FeAsO4 (space group P-1), at 600 K / r2SCAN+U / median free path ℓ of the phonons that carry heat 18 nm / median phonon group velocity (heat-carrying modes) 2.6 km s⁻¹ / median τ of heat-carrying phonons 6.0 ps
Ti₂AlN MAX phase, (0001) in-plane biaxial strain of +1%, no out-of-plane cell relaxation / PBEsol / lowest ω_opt(Γ) (< 0 if imaginary) 104.1 cm⁻¹
Y₅As₂Se (space group No. 62) / r2SCAN+rVV10 / V/N 24.1 A^3/atom
zinc monoxide, (Znᵢ–Ag_Zn) defect complex / r2SCAN / pairing energy for Ag_Zn⁻ + Znᵢ²⁺ -> (Ag_Zn–Znᵢ)⁺ (energy released on pairing) 2.02 eV